* Ba2 S1 Se3 Zn2 in #6: PBEsol unit cell volume 266.2 Å³, number of formula units Z 1, volume per atom 33.28 Å³
* AgTaO3 in P4/mbm: HSE06 conventional cell volume (10 atoms) 122.0 Å³, volume per atom 12.20 Å³